Calculated properties

We ran r2SCAN+rVV10 with HSE06 band edges on an InP (100)/BaHfN2 (001) junction and found that its valence band offset (InP relative to BaHfN2) is 0.210 eV and its conduction band offset (InP relative to BaHfN2) is -0.551 eV.
We ran r2SCAN+rVV10 with HSE06 band edges on a CaHBr (001)/tetragonal ZrO2 (100) junction and found that its valence band offset (CaHBr relative to ZrO2) is -0.432 eV and its conduction band offset (CaHBr relative to ZrO2) is -0.970 eV.
When a LiBr (110)/ThNiSn (110) junction is calculated with r2SCAN+rVV10 with HSE06 band edges, the valence band offset (LiBr relative to ThNiSn) is -4.06 eV and the conduction band offset (LiBr relative to ThNiSn) is 1.84 eV.
When a MgB9N (0001)/CdTe (111)B junction is calculated with r2SCAN+rVV10 with HSE06 band edges, the valence band offset (MgB9N relative to CdTe) is 0.0812 eV and the conduction band offset (MgB9N relative to CdTe) is 1.14 eV.
When I-43d Sc4C3(110) on Fm-3m HfO2(110) is calculated with r2SCAN+rVV10 with HSE06 band edges, the valence band offset (Sc4C3 relative to HfO2) is 3.80 eV and the conduction band offset (Sc4C3 relative to HfO2) is -0.660 eV.
We ran r2SCAN+rVV10 with HSE06 band edges on a MoSe2 (0001)/CuScO2 (10-10) junction and found that its valence band offset (MoSe2 relative to CuScO2) is 0.44 eV and its conduction band offset (MoSe2 relative to CuScO2) is -1.81 eV.
We ran r2SCAN+rVV10 with HSE06 band edges on a MnF2 (100)/orthorhombic BaTiO3 (010) junction and found that its valence band offset (MnF2 relative to BaTiO3) is 0.314 eV and its conduction band offset (MnF2 relative to BaTiO3) is 1.62 eV.
We ran r2SCAN+rVV10 with HSE06 band edges on a KMgF3 (100)/Ba2MgWO6 (100) junction and found that its valence band offset (KMgF3 relative to Ba2MgWO6) is -3.21 eV and its conduction band offset (KMgF3 relative to Ba2MgWO6) is 2.30 eV.